DFT results

1. T′-neodymium cuprate: revPBE+D3 (remark: in its own antiferromagnetic order; 4f moments left out) magnetic moment 0.00 μB per formula unit
2. MnMoO(PO4) (C2/c): r2SCAN+U magnetic moment 2.0 μB per formula unit
3. NdCrO4 (neodymium chromate(V)) (I41/amd): PBEsol (remark: other calculations of this phase find no net moment) magnetic moment 4.00 μB per formula unit
4. Pd4Ni4Pt (I4/mmm): LDA magnetic moment 4.49 μB per formula unit
5. Hf5FeTe2 (I4/mcm): r2SCAN+rVV10 magnetic moment 2.35 μB per formula unit
6. Pt2VS6 (P-1): r2SCAN+rVV10 magnetic moment 1.00 μB per formula unit
7. Zn2TeO5 (C2/c): r2SCAN+rVV10 magnetic moment 0.00 μB per formula unit
8. LaRu4P12 (Im-3): RPBE magnetic moment 0.00 μB per formula unit
9. Li2MgHf2N4 (P3m1): r2SCAN magnetic moment 0.00 μB per formula unit
10. Y8TcSi7O28 (Cm): revTPSS (remark: the magnetic order is undecided) magnetic moment 1.00 μB per formula unit
11. MnSn (P63/mmc): r2SCAN (remark: the magnetic order is undecided) magnetic moment 3.27 μB per formula unit
12. Cs3InNb4W4O24 (P1): r2SCAN+U magnetic moment 0.00 μB per formula unit
13. Ba2Ag3InSn4 (P-4m2): r2SCAN magnetic moment 0.00 μB per formula unit
14. post-perovskite CaPtO3: r2SCAN magnetic moment 0.00 μB per formula unit
15. La2MnO4 (I4/mmm): PBEsol magnetic moment 3.60 μB per formula unit
16. Fe3Pt4Cu (P4/mmm): LDA magnetic moment 9.55 μB per formula unit
17. CoPt3Fe12 (P4/mmm): TM (remark: another spin order may be lower) magnetic moment 35.99 μB per formula unit
18. VAl4 (Im-3m): SCAN (remark: another spin order may be lower) magnetic moment 0.96 μB per formula unit
19. BaYCuTe3 (Cmcm): r2SCAN+rVV10 magnetic moment 0.00 μB per formula unit
20. Ag16Hg7RhSi8O32 (Cmm2): r2SCAN magnetic moment 0.00 μB per formula unit
21. TbIrSi (Pnma): r2SCAN (remark: 4f moments left out) magnetic moment 0.00 μB per formula unit
22. CuGaCl4 (P-43n): r2SCAN magnetic moment 0.00 μB per formula unit
23. FeCo6Ni2 (C2/m): PBEsol (remark: another spin order may be lower) magnetic moment 13.39 μB per formula unit
24. Ba2RuTaO6 (Fm-3m): PBE magnetic moment 0.95 μB per formula unit